At the r2SCAN+U level, quadruple perovskite SrCu3Ti4O12 shows a density of 5.34 g/cm³ and an energy above competing phases of 10 meV/atom.
According to r2SCAN+rVV10 with HSE06 band edges, monolayer W0.5Mo0.5Te2 stacked on monolayer PtSeS has an electron barrier from the lower sheet into the upper of 0.821 eV.
At the PET-OMat-S (machine-learned potential) level, TiSi4C5 in Cm shows a bulk modulus of 138 GPa.
According to DFT (LDA), VCr2 in No. 11 (fixed VMo2 cell) has a density of states within about 0.2 eV of the Fermi level of 0.928 states/eV per atom.
At the DFT-r2SCAN level, Ca3Pd12Ag in No. 47 shows a net magnetic moment of 0.00 μB/atom.
According to r2SCAN+D3, Tb3Fe5O12 in No. 230 has an isotropic shear modulus of 76.8 GPa, an isotropic Young's modulus of 201 GPa, an isotropic Poisson's ratio of 0.305, an elastic constant C11 of 277 GPa, an elastic constant C12 of 118 GPa and an elastic constant C13 of 118 GPa.
According to r2SCAN+rVV10, (SnO2)0.682(Ga2O3)0.176(WO3)0.141 glass (remark: a learned potential made the glass) has a mean Born charge (Ga) of 3.17 e, a mean Born charge (O) of -2.08 e, a mean Born charge (Sn) of 4.22 e and a mean Born charge (W) of 5.61 e.
According to HSE06 with spin–orbit coupling, hole-type charge carriers in Ta9VO25 in No. 82 (remark: The holes are so heavy that they may hop rather than move in bands, which the calculation assumes) has a Seebeck coefficient at 900 K (doping 1e+18 per cm³) of 830 μV/K, a Seebeck coefficient at 900 K (doping 1e+19 per cm³) of 631 μV/K, a Seebeck coefficient at 900 K (doping 1e+20 per cm³) of 434 μV/K and a Seebeck coefficient at 900 K (doping 1e+21 per cm³) of 240 μV/K.